At the r²SCAN level, Mg2RuIr5B2 (space group P4/mbm) shows an abs(CQ) for Ru of 36.5 MHz, a maximum ruthenium nuclear quadrupole resonance (NQR) frequency of 10.9 MHz, a main component Vzz of the EFG tensor at B of 0.34 ×10²¹ V/m², an abs(CQ) for B of 0.339 MHz and a maximum boron nuclear quadrupole resonance (NQR) frequency of 0.170 MHz. According to r²SCAN, monoclinic CrVGe2 (space group Cm) has a volume of 16 Å3/atom. According to r²SCAN, trigonal LaAg2Cs3F9 (space group P-3m1) has a m(Ag) of 0.31 Bohr magnetons. According to r²SCAN+rVV10, HgMnTe2 (space group R3m) has a main component Vzz of the EFG tensor at Mn of 0.07 ×10²¹ V/m² and an EFG asymmetry (Mn) of 0.00. According to r²SCAN+rVV10 with HSE06 band edges, P63/mmc MoSe2(0001) with a P-4m2 AlInAs2(112) [zincblende (110)] overlayer has a valence band discontinuity ΔEv (positive if higher in AlInAs2) of 0.0726 eV and a conduction band discontinuity ΔEc (positive if higher in AlInAs2) of 0.0694 eV. According to r²SCAN shifted to the HSE06 gap, monoclinic NbAcLiN3 (space group C2/c) has a theoretical offset of the absorption onset above the band gap of 0.59 eV, an energy at which direct absorption first reaches 10 per micrometre of 2.76 eV, a direct absorption coefficient at 589 nm of 0.00 per μm and an ideal PCE at 0.5 μm absorber thickness (direct transitions only) of 11.7 %. According to MACE-MPA-0 (machine-learned potential), rhombohedral AlInS3 (space group R3c) has a softest optical mode frequency at q = 0 (negative if unstable) of 79.68 cm-1. At the HSE06 level, a H-for-O substitution (H_O) in amorphous Y2O3 (site-averaged) (remark: this method missed its lab check; a learned potential made the glass; only 2 of 6 sites gave a value) shows an unrelaxed charge transition level from E_VBM, +1 → 0 in the +1 geometry of 5.51 eV, an energy separation from the vertical +1 → 0 level up to the conduction band edge of -0.26 eV, an unrelaxed charge transition level from E_VBM, 0 → -1 in the 0 geometry of 5.21 eV and an energy separation from the vertical 0 → -1 level up to the conduction band edge of -0.08 eV. According to r²SCAN, cubic Ga16Rh7Hf6 (space group Fm-3m) has a dν/dP of the highest-wavenumber mode of 3.2 cm-1/GPa, a mode Grüneisen parameter γ of the highest optical phonon of 1.90, a minimum Grüneisen coefficient of vibrational modes with wavenumbers of at least 50 cm-1 of 1.06 and a modulus of volume elasticity of 155 GPa. At the r²SCAN+rVV10 level, orthorhombic Pb3O6S (space group Cmcm) (remark: has imaginary modes; without LO-TO splitting) shows a highest Γ-point phonon frequency of 1129 cm-1. At the PBEsol+DMFT level, a Co-for-Fe substitution (Co_Fe) in tetragonal FeMoV2 (space group P4/mmm) (site fraction 1/8) (remark: doubtful: the result may owe much to the strain of another method's geometry) shows a largest screened d-shell local moment in the paramagnetic phase of 0.606 Bohr magnetons and a max. instantaneous d moment of 1.875 Bohr magnetons. At the r²SCAN+rVV10 level, MgCd4Te5 (space group I-4m2) shows an incompressibility of 42 GPa. At the r²SCAN+rVV10 level, Ba2PCl (space group R-3m) (at 300 K) shows a phononic part of the thermal conductivity for heat flow along the crystallographic a axis of 3.1 W m⁻¹ K⁻¹, a b-axis lattice thermal conductivity of 3.1 W m⁻¹ K⁻¹ and a c-axis lattice thermal conductivity of 1.5 W m⁻¹ K⁻¹. At the r²SCAN+rVV10 level, P-1 CaGe2O5(010) on P4/nmm BiOCl(001) shows a W_sep of 0.487 J m⁻², a shortest interatomic distance across the interface of 2.28 Å and an interfacial dipole of -0.648 eV. At the r²SCAN+rVV10 shifted to the HSE06 gap level, monoclinic Er2CeRb3S6 (space group C2/m) shows a n(589 nm, E ⊥ ab) of 1.99, a refractive index at 589 nm for light polarized at 34° to a of 2.07 and a n(589 nm) at 34° from the b axis of 2.07. At the r²SCAN level, trigonal Nb3TiGe2C2 (space group P3m1) shows a ΔHf of -0.7 eV/atom. According to r²SCAN, tetragonal Tl4LiF5 (space group I4/m) has a mean atoms-in-molecules (AIM) charge on Li of 0.92 e, a mean atoms-in-molecules (AIM) charge on Tl of 0.80 e and a mean atoms-in-molecules (AIM) charge on F of -0.82 e. At the SevenNet-l3i5 (machine-learned potential) level, cubic Ir3V (space group Pm-3m) shows a softest optical mode frequency at q = 0 (negative if unstable) of 92.43 cm-1. According to HSE06, a trigonal KNaTeO3·3H2O(10-10) slab (space group P31c) (terminated by half a layer of Te2O2, with H beneath, from the bulk band edges) has a surface electron affinity χ of 1.2 eV. According to r²SCAN, tetragonal Al4InCu15 (space group P4/mmm) has a CIE 1976 lightness of 76, a CIE a* of 19, a b* value of -3 and a C* value in CIELAB color space of 19. At the r²SCAN level, tetragonal Ga5PdRu4 (space group P4/mmm) shows an inverse volume compressibility of 209 GPa. According to r²SCAN, monoclinic AgLa2P2O (space group C2/m) has a volume of 21 Å3/atom. According to PET-OMAD-S (machine-learned potential), cubic RuTa3 (space group Pm-3n) (remark: without LO-TO splitting) has a highest Γ-point phonon frequency of 247 cm-1. At the LDA level, tetragonal In5Pd4Ni (space group P4/mmm) (compare: mixture) shows a V0 (LDA) of 16.16 Å3/atom and an E_form calculated within the LDA of -0.460 eV/atom. At the r²SCAN level, double perovskite ReCa3O6 shows a number of electrons in occupied 5d states per Re atom of 4.0, a barycentre of the filled part of the Re 5d band referenced to the valence band edge Ev of -6.26 eV, a number of electrons in occupied 2p states per O atom of 5.1 and a barycentre of the filled part of the O 2p band referenced to the valence band edge Ev of -4.32 eV. At the r²SCAN+rVV10 level, Cs2Bi2USe6 (space group C2/m) shows a mh* (∥ a) of 11 m0. At the r²SCAN+U level, SrCa7Mn6Al2O20 (space group P1) shows a hole mass mh at 12° off the b-axis of 1.2 m0, a hole effective mass at 12° from the normal to the ab plane of 3.1 m0 and a valence-band hole effective mass at an angle of 3° to the reciprocal axis a* of 10 m0. At the r²SCAN level, a hexagonal CuLaSi(0001) slab (space group P63/mmc) (La-terminated, with CuSi beneath and, on the other side, CuSi-terminated, with La beneath) shows an average surface energy of the two slab faces of 1.64 J m⁻² and a tensile surface stress averaged over both faces and all in-plane directions of 2.1 N/m. At the r²SCAN+rVV10 level, rhombohedral Pt3Se4 (space group R-3m) shows a N(EF) including spin-orbit coupling of 0.31 per eV per atom. According to r²SCAN, orthorhombic Cu4CaSi2 (space group Cmmm) has a volume of 15 Å3/atom. At the r²SCAN+rVV10 level, triclinic C10H12N4O5S (space group P1) shows a stiffness coefficient c11 of 28.6 GPa, a stiffness coefficient c12 of 21.8 GPa, a stiffness coefficient c13 of 10.8 GPa, a stiffness coefficient c22 of 30.5 GPa, a stiffness coefficient c23 of 10.3 GPa and a stiffness coefficient c33 of 41.2 GPa. According to r²SCAN, orthorhombic AuTi3N (space group Cmcm) has a ΔHf of -1.1 eV/atom.